orthorhombic BaSrCdAsP (space group Cmc21)
functional: r²SCAN+rVV10
electron mass parallel to the c-axis: 0.18 m_0
electron effective mass along b: 0.23 m_0
electron effective mass along a: 0.26 m_0

monoclinic Rb2Na3IO6 (space group C2/m)
functional: DFT (r2SCAN)
electron effective mass along a direction 6° from [101]: 0.46 m_0
effective mass of electrons in the [10−1] direction: 0.53 m_0
electron effective mass along b: 0.54 m_0

K2AgMnBr5 (space group Cmc21)
functional: r²SCAN+U+rVV10
electron effective mass along a: 0.35 m_0
electron effective mass along b: 0.46 m_0
electron mass parallel to the c-axis: 0.47 m_0

tetragonal MgHfMoO6 (space group P42nm)
functional: DFT (r2SCAN)
ab-plane effective electron mass: 3.6 m_0
electron mass parallel to the c-axis: 1.7 m_0

KSnO2 (space group P-1)
functional: DFT (r2SCAN)
effective mass of conduction electrons along a direction inclined 21° to the reciprocal lattice vector a*: 0.46 m_0
conduction-band effective mass at 17° to the b direction: 0.70 m_0
electron effective mass me* at 16° from the (001) normal: 1.5 m_0

tetragonal KLi2AsO4 (space group I-42m)
functional: DFT (r2SCAN)
ab-plane effective electron mass: 0.59 m_0
electron mass parallel to the c-axis: 0.49 m_0

Ba3B10O17Br2 (space group C2/c)
functional: DFT (r2SCAN)
me* at 14° from a: 0.53 m_0
electron effective mass perpendicular to that direction: 0.65 m_0

orthorhombic HfNAt (space group Pmmn)
functional: r²SCAN+rVV10
electron effective mass along b: 0.28 m_0
electron effective mass along a: 0.29 m_0